TiP₂S₈ (space group P4̄n2, tetragonal), evaluated at temperature T = 600 K / r2SCAN+rVV10 / lattice component of thermal conductivity (κ_l): 0.83 W/(m K) / monoisotopic lattice thermal conductivity: 0.85 W/(m K) / lattice thermal conductivity κ_L for 100 nm grains: 0.75 W/(m K) / thermal diffusivity due to phonons: 0.50 mm²/s / ρc_v: 1.64 MJ/(m³ K) / heat-capacity-weighted anharmonic linewidth (% of frequency): 4.9
Ca₂CoGa₄Ge₂ (space group I4/mmm, tetragonal) / DFT (r2SCAN) / elastic stiffness constant C11: 129 GPa / elastic stiffness constant C12: 48.0 GPa / elastic stiffness constant C13: 42.4 GPa / elastic stiffness constant C33: 113 GPa / elastic stiffness constant C44: 36.5 GPa / elastic stiffness constant C66: 53.0 GPa
MnNi4Si2Ge4 (space group I-42m) / r2SCAN+rVV10 (remark: doubtful: it includes the strain energy of another functional's geometry) / formation energy referenced to the I4̄2m phases of MnNi₄Ge₆ and MnNi₄Si₆: -2.278 meV/atom
Au₅In (space group P6̄2m, hexagonal) / DFT-PBEsol / average volume per atom: 18 Å³ per atom
CaY₂Au₆ (space group P6/mmm, hexagonal) / DFT (r2SCAN) / spectral reflectance R(λ) at 450 nm: 40 % / spectral reflectance R(λ) at 550 nm: 58 % / spectral reflectance R(λ) at 633 nm: 60 % / spectral reflectance R(λ) at 650 nm: 60 %
TaWMo₂S₈ (space group Cm, monoclinic) / MS1 (remark: doubtful: it includes the strain energy of another functional's geometry) / E_f: -0.8 eV/atom
Mg₂Al₂Te₂Se₃ (space group P3̄m1, trigonal) / hybrid DFT (HSE06) / calculated bandgap energy: 2.6 eV
L12 ZrPt₃ (1 0 0) (space group Pm3̄m, cubic), outermost layer 2 Pt, subsurface ZrPt / DFT (r2SCAN) / electron work function: 5.0 eV
CsKEu₂I₆ (space group Amm2, orthorhombic) / r2SCAN+rVV10 / n(Cs 5p) per atom summed over filled states: 6.0 / centre of gravity of the occupied Cs 5p states with respect to the top of the valence band: -9.96 eV / n(K 3p) per atom summed over filled states: 6.0 / centre of gravity of the occupied K 3p states with respect to the top of the valence band: -15.81 eV / n(Eu 5d) per atom summed over filled states: 1.3 / n(Eu 4f) per atom summed over filled states: 7.0
La₄GeBiS₂ (space group P2/m, monoclinic) / r2SCAN+rVV10 / CIE 1976 lightness: 62 / CIELAB a*: -1 / b*: -3 / metric chroma C*_ab: 3
Sr₂CaGa₂Ge₂ (space group Immm, orthorhombic) / DFT (r2SCAN) / incompressibility: 46 GPa
FeZr₂S₄ (space group Cm, monoclinic) / DFT (r2SCAN) / incompressibility: 70 GPa
Hf₂MoIr (space group P4/mmm, tetragonal) / DFT (r2SCAN) / CIE 1976 lightness: 76 / CIELAB a*: 4 / b*: -2 / metric chroma C*_ab: 4
La₅Au₂Ga (space group I4/mcm, tetragonal) / DFT (r2SCAN) / magnetic moment: 0.1 μB per atom
orthorhombic BaPdS₂ (110) contacted by cubic gold (110) / r2SCAN+rVV10 with HSE06 band edges (remark: this method failed a lab check: a barrier's change between two metals on one substrate) / Schottky barrier to the conduction band: 0.144 eV / Schottky barrier to the valence band: 1.06 eV
MnGaAlSe4 (space group I-4) / r2SCAN+rVV10 shifted to the HSE06 gap / refractive index in the long-wavelength limit: 2.42 / high-frequency dielectric constant ε_∞: 5.86 / n at 589 nm: 2.56 / static electronic birefringence: 0.014 / Δn at 589 nm: 0.012 / ν_d: 13